The 99Ru Mössbauer resonance in Ge2 La1 Mg1 Ru2 (space group P4mm) was studied in DFT-r2SCAN, where its δ<sub>IS</sub> (Ru, rel. to Ru metal) equals -0.47 mm/s, its electric quadrupole interaction parameter eQV_zz for ruthenium equals 0.38 mm/s, its principal component of the electric field gradient at the ruthenium site equals 4.85 ×10²¹ V/m² and its Ru-site field-gradient asymmetry parameter equals 0.29.
The 99Ru Mössbauer spectrum of RuRh2Pt3 (space group P21/m) was studied in DFT-r2SCAN, where its δ<sub>IS</sub> (Ru, rel. to Ru metal) equals -0.26 mm/s, its electric quadrupole interaction parameter eQV_zz for ruthenium equals 0.16 mm/s, its principal component of the electric field gradient at the ruthenium site equals 2.06 ×10²¹ V/m² and its Ru-site field-gradient asymmetry parameter equals 0.41.
Within DFT-r2SCAN, the 99Ru Mössbauer resonance in Mo1 Ru1 V3 (space group C2/m) is found to have a δ<sub>IS</sub> (Ru, rel. to Ru metal) of 0.16 mm/s, an electric quadrupole interaction parameter eQV_zz for ruthenium of -0.13 mm/s, a principal component of the electric field gradient at the ruthenium site of -1.63 ×10²¹ V/m² and a Ru-site field-gradient asymmetry parameter of 0.10.
The 99Ru Mössbauer resonance in As1 Nb1 Ru1 (space group Pnma) was studied in DFT-r2SCAN, where its δ<sub>IS</sub> (Ru, rel. to Ru metal) equals -0.50 mm/s, its electric quadrupole interaction parameter eQV_zz for ruthenium equals -0.09 mm/s, its principal component of the electric field gradient at the ruthenium site equals -1.16 ×10²¹ V/m² and its Ru-site field-gradient asymmetry parameter equals 0.39.